Computed values

We ran r²SCAN+U, harmonic, at constant volume on Cd3V2O8 in C2/m and found that its harmonic heat capacity at 298 K by r2SCAN+U is 250 J/(mol K). When Cr3O5 (chromium oxide) in C2/c is calculated with r²SCAN+U, harmonic, at constant volume, the harmonic heat capacity at 298 K by r2SCAN+U is 141.6 J/(mol K). We ran r²SCAN+U, harmonic, at constant volume on LiTiHAs2O8 in Pc (element: O) and found that its harmonic heat capacity at 298 K by r2SCAN+U is 217 J/(mol K).